First-principles data

r²SCAN+rVV10 predicts that KBiTi2O6 (R3) has a unit cell volume (hexagonal axes, Z = 3) of 365.4 Å³.

GFN1-xTB (tight binding) gives Ti2VCN2 (C2/m) a unit cell volume (Z = 4) of 208.7 Å³.

OFR2 predicts that Lu5MgHf2N8 (C2/m) has a unit cell volume of 394.2 Å³ and a number of atoms in the cell of 32.

PET-MAD-S 1.6 (machine-learned potential) predicts that TaMo2 (I4/mmm) has a unit cell volume of 98.55 Å³, a number of formula units Z of 2 and a volume per atom of 16.42 Å³.

r²SCAN predicts that CaCu3Ge (Cmcm) has a unit cell volume of 334.4 Å³ and a number of formula units Z of 4.

PBEsol predicts that InAl2Sb3 (P3m1) has a unit cell volume (Z = 1) of 190.8 Å³ and a volume per atom of 31.80 Å³.

r²SCAN predicts that InGaNAs (Cm) has a unit cell volume of 301.8 Å³, a number of formula units Z of 4 and a volume per atom of 18.86 Å³.

MACE-MPA-0 (machine-learned potential) predicts that Sn2CGe (P3m1) has a unit cell volume of 177.4 Å³ and a number of atoms in the cell of 8.

HSE06 predicts that pyrochlore yttrium hafnate (Fd-3m) has a unit cell volume of 1141 Å³ and a number of atoms in the cell of 88.

r²SCAN gives BiPtSe (P2_13) a unit cell volume (Z = 4) of 275.2 Å³.

PBEsol predicts that LiScTe2 (P-3m1) has a unit cell volume of 98.69 Å³ and a number of atoms in the cell of 4.

r²SCAN+rVV10 gives BiSiTe3 (R-3) a unit cell volume (hexagonal axes, Z = 6) of 1009 Å³.